DFT results

Calculations on Os3Pt (I4/mmm, no. 139) with r²SCAN yield a volume of the conventional unit cell (8 atoms) of 114.2 Å³.
With r²SCAN, we obtain for In2IrO6 (P42/mnm, no. 136) a unit cell volume (Z = 2) of 220.9 Å³.
With r²SCAN, we obtain for Sr2Ni3ZnGa4 (P-4m2, no. 115) a volume of the conventional unit cell of 181.9 Å³ and a number of atoms in the cell of 10.
With r²SCAN, we obtain for cubic GaP a volume of the unit cell (8 atoms) of 164.5 Å³.
With GGA-PBEsol, we obtain for InSn2 (C2/m, no. 12) a unit-cell volume of 157.5 Å³, a number of formula units Z of 2 and a volume per atom of 26.25 Å³.
With r²SCAN, we obtain for Zr2AlSi2 (Immm) a unit cell volume (Z = 2) of 171.7 Å³.
With GFN1-xTB (tight binding), we obtain for SnSi2Ge3 (Imm2, no. 44) a cell volume V of 293.2 Å³, a number of formula units Z of 2 and a volume per atom of 24.43 Å³.
With r²SCAN, we obtain for Cu3Au4Zn2 (C2/m, no. 12) a conventional cell volume (Z = 2) of 264.1 Å³ and a volume per atom of 14.67 Å³.
With optB88-vdW, we obtain for Si5C3 (I-42m, no. 121) a unit cell volume of 207.0 Å³, a number of formula units Z of 2 and a volume per atom of 12.94 Å³.
Calculations on Zr2TiN3 (Immm) with r²SCAN yield a cell volume V of 135.4 Å³ and a number of atoms in the cell of 12.
Calculations on Cs2AgYBr6 (I4/mmm, no. 139) with PET-OMAD-S (machine-learned potential) yield a unit cell volume (Z = 2) of 682.9 Å³.
Calculations on Mg2Sc2Te5 (R3m) with r²SCAN+rVV10 yield a unit-cell volume (hexagonal axes) of 6497 Å³ and a number of formula units Z of 24.
With GGA-PBEsol, we obtain for Ta2MoCN2 (Ama2, no. 40) a unit-cell volume (Z = 4) of 267.3 Å³ and a volume per atom of 11.14 Å³.
With r²SCAN, we obtain for Al2PAs (P3m1) a unit cell volume of 86.58 Å³ and a number of formula units Z of 1.
Calculations on Rb2S5 (P212121, no. 19) with r²SCAN+rVV10 yield a volume of the conventional unit cell (Z = 4) of 777.6 Å³ and a volume per atom of 27.77 Å³.
With SevenNet-l3i5 (machine-learned potential), we obtain for LaAg2Al2 (I4/mmm, no. 139) a unit-cell volume of 218.7 Å³, a number of formula units Z of 2 and a volume per atom of 21.87 Å³.